Computed values

Compound; Symmetry; Method; Remark; Mean altermagnetic spin-splitting energy calculated with the HSE06 hybrid functional [eV]
V2SiO5; Fddd; hybrid DFT (HSE06); -; 0.053
NdCu₂O₄; No. 15; a study of an altermagnet's splitting in HSE06 (with r2SCAN's k-mesh correction); from a coarse k-mesh; 0.032